Computed values

r2SCAN meta-GGA run on Ag₂La₃Rh₂Si₄ in Immm finished: real dielectric function ε1(633 nm) = 3.3, imaginary part of the dielectric function at 633 nm = 13
PET-OMat-S (machine-learned potential) run on LiTi2C in R3m finished: arithmetic mean of the Voigt and Reuss shear moduli = 28.49 GPa, VRH-averaged elastic modulus E = 74.04 GPa, second-order elastic constant C11 = 195.2 GPa, second-order elastic constant C12 = 54.05 GPa, second-order elastic constant C13 = 18.01 GPa, second-order elastic constant C33 = 68.21 GPa
r2SCAN meta-GGA run on Co₂Ti₂Zn in P4/mbm finished: mean atoms-in-molecules (AIM) charge on Ti = 1.31 e, mean atoms-in-molecules (AIM) charge on Co = -1.20 e, mean atoms-in-molecules (AIM) charge on Zn = -0.22 e
r²SCAN+rVV10 run on TcIn15Al16Sb31Se in Cm finished: incompressibility = 51 GPa
r2SCAN meta-GGA run on HoAgSe2 in P212121 finished: G-modulus = 25.0 GPa, E-modulus = 65.7 GPa, Poisson's ratio ν = 0.31, density = 7.28 g/cm3, hydrostatic bulk modulus = 57.9 GPa, Ranganathan–Ostoja-Starzewski anisotropy index = 0.12 [experimental value: density 7.17 g/cm³ (orthorhombic, AgErSe2 type, X-ray)]
r²SCAN and r²SCAN+rVV10 run on Ba₅Hf₄S₁₃ in I4/mmm finished: static relative permittivity = 48.6
GGA-PBEsol run on PSbSiZn in Cc, +1.5% biaxial strain in the (001) plane finished: energy difference ΔE with respect to the unstrained lattice = 3.238 meV/atom, average of the two in-plane principal stresses (tension taken as positive) = 1.509 GPa
r2SCAN meta-GGA run on GaLi₂LuS₄ in I4̄ finished: average volume per atom = 22.3 Å^3/atom
r²SCAN shifted to the HSE06 gap + SOC run on LiSr2YTe4 in P2/m finished: theoretical blueshift of the absorption onset from the bandgap = 1.17 eV, direct absorption onset at α = 10 μm⁻¹ = 2.76 eV, direct contribution to the absorption coefficient at 589 nm = 0.33 per μm, photovoltaic efficiency limit of a 0.5 μm film from direct optical transitions = 10.7 %
r2SCAN meta-GGA run on O₄RhSb in P2₁/c, at 300 K finished: frequency ω at which the normalized cumulative κL of 100 nm grains reaches 50% = 124 cm⁻¹, frequency ω at which the normalized cumulative κL of 100 nm grains reaches 90% = 267 cm⁻¹
r2SCAN meta-GGA run on C14 Fe₂Hf in P6₃/mmc, (202̄1) face finished: specific surface energy = 2.60 J/m^2
r²SCAN+rVV10 run on Au₄FrP₂Rb in I4̄m2 finished: main component Vzz of the EFG tensor at Fr = 19.4 ×10²¹ V/m², Fr-site field-gradient asymmetry parameter = 0.00, main component Vzz of the EFG tensor at Rb = 3.74 ×10²¹ V/m², Rb-site field-gradient asymmetry parameter = 0.00, magnitude of the Rb quadrupole coupling constant = 12.1 MHz, position of the highest-frequency peak in the rubidium NQR spectrum = 6.03 MHz